DFT results

Crystal	Method	Remark	p-type Schottky barrier height [eV]
a-HfO2 with a largely disordered NiTa metal gate, with 4.5 O/nm² at the interface	r²SCAN with HSE06 band edges	a learned potential made the glass; doubtful	3.883
a-HfSiO4 with a crystalline CdPt metal gate, with 2 O/nm² at the interface	r²SCAN with HSE06 band edges	a learned potential made the glass; doubtful	3.61